crystal & space group & functional & cell volume (16 atoms) [Å³] \\
\hline
orthorhombic AgScS2 & No. 62 & DFT (r2SCAN) & 319.7 \\